Compound & Space group & Functional & Remark & Result \\
\hline
trigonal Au$_{5}$Cu intermetallic & #164 & HSE06 & - & cell volume (Z = 1) 100.7 Å³ \\
CaSnSiS4 & Pnma & r2SCAN+rVV10 & - & cell volume V (Z = 4) 699.2 Å³; volume per atom 24.97 Å³ \\
trigonal RhPt$_{2}$Sn$_{2}$ intermetallic & #164 & AM05 & - & unit cell volume 93.73 Å³; number of atoms in the cell 5 \\
hexagonal SrGaSn intermetallic & #194 & r2SCAN & - & conventional cell volume (12 atoms) 341.0 Å³; volume per atom 28.42 Å³ \\
hexagonal DyPdZn intermetallic & #189 & r2SCAN & - & volume of the conventional unit cell 173.4 Å³; number of atoms in the cell 9 \\
cubic AlGaBr$_{6}$ (aluminum gallium bromide) & #225 & r2SCAN & - & unit cell volume 1043 Å³; number of formula units Z 4; volume per atom 32.61 Å³ \\
orthorhombic AgCu$_{3}$S$_{2}$ (silver copper sulfide) & #72 & r2SCAN & - & cell volume V (Z = 4) 456.0 Å³; volume per atom 19.00 Å³ \\
orthorhombic CsTiBO$_{4}$ & #44 & r2SCAN & - & volume of the unit cell (Z = 4) 427.0 Å³ \\
monoclinic Ag$_{2}$PbZrS$_{2}$Se$_{2}$ & #5 & HSE06 & doubtful: it relaxed to a cell whose proportions differ from the given one's by over 8% & cell volume V (16 atoms) 434.7 Å³ \\
orthorhombic Ti$_{2}$BiSb$_{3}$ (titanium bismuth antimonide) & #42 & GAM & - & unit cell volume 527.7 Å³; number of formula units Z 4 \\
K3AuS2 & R-3c & r2SCAN & - & conventional cell volume (hexagonal axes, Z = 6) 1137 Å³ \\
Hf3C2N & I4/mmm & PBEsol & - & unit cell volume 143.1 Å³; number of formula units Z 2 \\
monoclinic FrV(PO$_{4}$)$_{2}$ & #12 & r2SCAN+U & - & cell volume 380.2 Å³; number of formula units Z 2 \\
cubic ZrPtPdIn intermetallic & #216 & PET-OMAD-S (machine-learned potential) & - & unit-cell volume 280.4 Å³; number of atoms in the cell 16 \\
orthorhombic CoB (cobalt boride) & #62 & PET-MAD-S 1.6 (machine-learned potential) & - & cell volume V 60.24 Å³; number of formula units Z 4; volume per atom 7.530 Å³ \\
Ba2Pb2Mn3O10 & Cmce & r2SCAN+U & - & unit cell volume 939.1 Å³; number of atoms in the cell 68; volume per atom 13.81 Å³ \\
LaSI & Pbca & r2SCAN & - & unit cell volume 779.5 Å³; number of formula units Z 8 \\
monoclinic CrVS$_{3}$ (chromium vanadium sulfide) & #11 & r2SCAN & - & unit cell volume 174.3 Å³; number of atoms in the cell 10; volume per atom 17.43 Å³ \\
tetragonal AgNiSn intermetallic & #129 & PBEsol & - & volume of the conventional unit cell 102.6 Å³; number of atoms in the cell 6 \\
hexagonal YPdIn intermetallic & #189 & PBEsol & - & unit cell volume (9 atoms) 190.2 Å³ \\
tetragonal Ag$_{2}$MgGeSe$_{4}$ & #82 & HSEsol & - & volume of the conventional unit cell 401.8 Å³; number of atoms in the cell 16 \\
rhombohedral In$_{2}$NAs & #160 & vdW-DF-cx & - & volume of the conventional unit cell (hexagonal axes) 263.2 Å³; number of formula units Z 3; volume per atom 21.94 Å³ \\
monoclinic YAl$_{4}$N$_{5}$ (yttrium aluminum nitride) & #12 & r2SCAN+D3(BJ) & - & volume of the conventional unit cell 193.6 Å³; number of atoms in the cell 20 \\
orthorhombic MgLu$_{2}$O$_{4}$ (magnesium lutetium oxide) & #64 & HSE06 & - & conventional cell volume (Z = 4) 333.1 Å³; volume per atom 11.90 Å³ \\
Sr3FeWO7 & I4mm & SevenNet-l3i5 (machine-learned potential) & - & unit cell volume 342.2 Å³; number of atoms in the cell 24 \\
tetragonal Li$_{2}$CaTiO$_{4}$ (lithium calcium titanium oxide) & #121 & r2SCAN & - & cell volume V (Z = 2) 177.6 Å³ \\
Fe6ZrGe4 & R-3m & PBEsol & not the ground state & volume of the unit cell (hexagonal axes) 419.9 Å³; number of atoms in the cell 33 \\
rhombohedral ScAlO$_{3}$ (scandium aluminum oxide) & #167 & r2SCAN & - & volume of the conventional unit cell (hexagonal axes) 282.5 Å³; number of atoms in the cell 30 \\
monoclinic Eu$_{2}$NiCuAl$_{4}$ intermetallic & #6 & SevenNet-l3i5 (machine-learned potential) & - & unit cell volume (Z = 1) 159.2 Å³ \\
tetragonal Na$_{2}$MnGe$_{2}$Se$_{6}$ & #140 & vdW-DF2 & - & unit cell volume (44 atoms) 1291 Å³; volume per atom 29.33 Å³ \\
tetragonal HfZrTi$_{2}$O$_{8}$ (hafnium zirconium titanium oxide) & #119 & PBE & - & cell volume V 298.7 Å³; number of formula units Z 2; volume per atom 12.45 Å³ \\
monoclinic ordered Mg$_{3}$Si$_{0.5}$Ge$_{1.5}$ & #8 & SevenNet-l3i5 (machine-learned potential) & - & cell volume V 798.0 Å³; number of atoms in the cell 40; volume per atom 19.95 Å³ \\